Within r2SCAN+rVV10, La3Se2S (space group Immm) is found to have an interband ε2 (0.5 eV) of 22, an interband ε2 (0.75 eV) of 8.3, an interband ε2 (1 eV) of 4.1, an interband ε2 (1.25 eV) of 2.5, an interband ε2 (1.5 eV) of 2.3 and an interband ε2 (2 eV) of 1.9.
Within r²SCAN, Sc4SnO (space group C2/c) is found to have an interband ε2 (3 eV) of 11 and an interband ε2 (5 eV) of 7.9.
tetragonal CeMg (space group No. 123) was studied in r²SCAN, where its interband ε2 (0.5 eV) equals 39, its interband ε2 (0.75 eV) equals 43, its interband ε2 (1 eV) equals 41, its interband ε2 (1.25 eV) equals 34, its interband ε2 (1.5 eV) equals 24 and its interband ε2 (2 eV) equals 16.
Within r²SCAN, orthorhombic La2Au5Al3 (space group No. 72) is found to have an interband ε2 (0.5 eV) of 135, an interband ε2 (0.75 eV) of 60, an interband ε2 (1 eV) of 36, an interband ε2 (1.25 eV) of 30, an interband ε2 (1.5 eV) of 21 and an interband ε2 (2 eV) of 11.
tetragonal SrCaRu2Si2 (space group No. 99) was studied in r²SCAN, where its interband ε2 (3 eV) equals 8.4 and its interband ε2 (5 eV) equals 7.1.
Within r2SCAN+rVV10, monoclinic La4BCl4 (space group No. 12) is found to have an interband ε2 (3 eV) of 4.5 and an interband ε2 (5 eV) of 2.8.
Within r2SCAN+rVV10, monoclinic Ta2PtSe6 (space group No. 12) is found to have an interband ε2 (0.5 eV) of 8.7, an interband ε2 (0.75 eV) of 6.6, an interband ε2 (1 eV) of 3.7, an interband ε2 (1.25 eV) of 2.9, an interband ε2 (1.5 eV) of 4.7 and an interband ε2 (2 eV) of 6.5.
rhombohedral Fe5Al2 (space group No. 166) was studied in r²SCAN, where its interband ε2 (0.5 eV) equals 31, its interband ε2 (0.75 eV) equals 25, its interband ε2 (1 eV) equals 21, its interband ε2 (1.25 eV) equals 20, its interband ε2 (1.5 eV) equals 16 and its interband ε2 (2 eV) equals 16.
Within r2SCAN+rVV10, tetragonal La2Y2O (space group No. 123) is found to have an interband ε2 (3 eV) of 8.6 and an interband ε2 (5 eV) of 3.9.
Within r²SCAN, orthorhombic TiMoAuAl (space group No. 47) is found to have an interband ε2 (3 eV) of 19 and an interband ε2 (5 eV) of 8.7.
Within r²SCAN, MgCrAu6 (space group P4/mmm) is found to have an interband ε2 (0.5 eV) of 102, an interband ε2 (0.75 eV) of 52, an interband ε2 (1 eV) of 31, an interband ε2 (1.25 eV) of 19, an interband ε2 (1.5 eV) of 15 and an interband ε2 (2 eV) of 9.9.
Within r²SCAN, monoclinic InAl (space group No. 11) is found to have an interband ε2 (0.5 eV) of 116, an interband ε2 (0.75 eV) of 77, an interband ε2 (1 eV) of 61, an interband ε2 (1.25 eV) of 74, an interband ε2 (1.5 eV) of 39 and an interband ε2 (2 eV) of 18.